α-quartz GeO2 (space group P3121), Al on Ge's site next to Hf on Ge's site; r²SCAN (remark: the host may rearrange around Al_Ge–Hf_Ge(+1)); transition level above valence band (+1/0): -0.09 eV
Cd2SeS (space group No. 122), (102) surface, outermost layer Cd2SeS, subsurface Cd2SeS; r2SCAN+rVV10; surface energy: 0.5 J/m2
CeBiNSe2 (space group No. 129); r2SCAN+rVV10; electron mass (in the ab plane): 0.16 m_e; electron mass (along c): 1.8 m_e
Bi3AlO (space group Pm-3m); GGA-PBEsol; density of states within about 0.2 eV of the Fermi level: 0.642 states/eV per atom
ZrTiS4 (space group No. 164); r2SCAN+rVV10 shifted to the HSE06 gap; refractive index at long wavelengths: 3.23; electronic permittivity: 10.4; refractive index at 589 nm: 3.74; birefringence at long wavelengths: 0.602; birefringence at 589 nm: 0.303; onset of direct absorption at 1 per μm: 1.39 eV
VNi4Ga3 (space group No. 123); r2SCAN with spin–orbit coupling; orbital moments (spins along c, V): -0.002 μB; orbital moments (spins along a, V): -0.003 μB
La6Pt2AuN (space group No. 14); r²SCAN; electrons per atom (filled shells, La 5d): 2.0; band centre from the Fermi level (filled shells, La 5d): -1.98 eV; electrons per atom (filled shells, La 4f): 0.2; band centre from the Fermi level (filled shells, La 4f): -2.15 eV; electrons per atom (filled shells, Pt 5d): 8.9; band centre from the Fermi level (filled shells, Pt 5d): -3.43 eV
Na2YWO4(PO4) (space group No. 73); r²SCAN; electrons per atom (filled shells, Y 4d): 1.1; band centre from the valence band top (filled shells, Y 4d): -2.87 eV; electrons per atom (filled shells, W 5d): 3.2; band centre from the valence band top (filled shells, W 5d): -3.16 eV; electrons per atom (filled shells, P 3p): 1.0; band centre from the valence band top (filled shells, P 3p): -4.63 eV
C17H16N2 (space group No. 2); r2SCAN+rVV10; elastic constant (C45): 0.1 GPa; elastic constant (C46): 1.4 GPa; elastic constant (C56): 1.6 GPa
β-iron disilicide; r²SCAN; lattice thermal conductivity in its best direction at 300 K by the Boltzmann equation in r2SCAN: 27.23 W/(m K)
Nb2Co2AlSb (space group No. 122), temperature: 300 K; r²SCAN; frequency below which heat is carried in 100 nm grains (50%): 106 cm-1; frequency below which heat is carried in 100 nm grains (90%): 193 cm-1
Mn2Pd6Sb (space group C2/m), 121Sb Mössbauer spectrum; r²SCAN; isomer shift against InSb (Sb): 1.77 mm/s; quadrupole coupling (Sb): 1.87 mm/s; field gradient Vzz (Sb): -4.26 ×10²¹ V/m²; field gradient's asymmetry (Sb): 0.87
AlN (aluminum nitride), carbon at the nitrogen position paired with yttrium at the aluminum position; r²SCAN; binding energy (positive if they attract) (C_N(+3) + Y_Al(0) → C_N–Y_Al(+3)): 1.50 eV; binding energy (positive if they attract) (C_N(0) + Y_Al(0) → C_N–Y_Al(0)): 0.62 eV; binding energy (positive if they attract) (C_N(-1) + Y_Al(0) → C_N–Y_Al(-1)): -0.16 eV
α-vanadium pentoxide, (001) surface, outermost layer O, subsurface V, from the bulk band edges; r2SCAN+rVV10; surface ionization energy: 8.9 eV
Th2TaNbN6 (space group P21/c); HSE06; calculated band gap: 1.3 eV
Mn3Ir5 (space group No. 65); r²SCAN; magnetic moment: 0.3 μB/atom
BaErFe4O7 (space group No. 5); r2SCAN+U; net moment without 4f moments: 0.00 μB per formula unit
CaRhPtGa2 (space group No. 119); r²SCAN; nearest neighbours (Pt–Ga): 2.47 Å; nearest neighbours (Rh–Ga): 2.47 Å; nearest neighbours (Ca–Ga): 3.23 Å
ScTa on amorphous Al2O3; r2SCAN with HSE06 band edges (remark: a learned potential made the glass; doubtful); hole barrier: 4.802 eV
C4H20B4Cl2N2O6 (space group No. 2); HSEsol; calculated band gap: 5.3 eV
tetragonal diiron boride (space group No. 140); rVV10; lattice constant a: 5.063 Å; lattice constant c: 4.231 Å [experimental value: a = 5.109, c = 4.249 Å]
La3Zn2In (space group No. 123); r²SCAN; Curie Weiss temperature: 31 K
Cu2PaF8 (space group No. 42); r2SCAN+U; magnetisation: 0.082 T
Pd6SnPb (space group No. 166), 2/2 superlattice; r²SCAN; formation energy: -0.4 eV/atom
amorphous Ga2O3-In2O3-SnO2 (30.9 mol% In2O3 and 18.2 mol% SnO2, balance Ga2O3); r2SCAN+rVV10 (remark: a learned potential made the glass); density: 6.066 g/cm³; Young's modulus: 117.251 GPa; mean coordination of the cations: 5.147; mean bond length: 2.016 Å; formation energy: -1.904 eV/atom
CaAg2PbSSe3 (space group No. 1); GGA-PBEsol; volume: 24 Å³/atom
MgAg14Sb (space group Amm2); r²SCAN; plasma frequency: 5.02 eV; rms Fermi velocity: 8.19 ×10⁵ m/s; resistivity times mean free path: 17.9 ×10⁻¹⁶ Ω m²; lowest plasma frequency: 4.56 eV; highest plasma frequency: 5.78 eV; resistivity times mean free path along best axis: 14.4 ×10⁻¹⁶ Ω m²
RbTlO2 (space group R-3m); HSE06@PBE; calculated smallest direct gap: 2.180 eV
Au5Sn on 6H-SiC(0001); r²SCAN; interface energy: 1.23 J/m²
AgInSnSe4 (space group No. 82); r2SCAN+rVV10 and r2SCAN; strongest infrared line: 206 cm-1; strongest infrared line's intensity: 332 km/mol; total infrared intensity: 1013 km/mol; highest polar longitudinal frequency: 249 cm-1
MgAg4Zn3 (space group No. 123); r²SCAN; colour CIELAB (L*): 82; colour CIELAB (a*): 11; colour CIELAB (b*): 1; colour CIELAB (C*): 11
Ca5Mg2Zn2Ga (space group No. 127); r²SCAN; mean Bader charge (Ca): 1.26 e; mean Bader charge (Mg): -0.27 e; mean Bader charge (Zn): -1.81 e; mean Bader charge (Ga): -2.12 e